SnHgAg$_2$Se$_2$Te$_2$ in Fmm2 / SOGGA / unit cell volume (32 atoms) 948.9 Å³
LaRu2Ge2 in I4/mmm / DFT (PBEsol) / unit cell volume (Z = 2) 183.2 Å³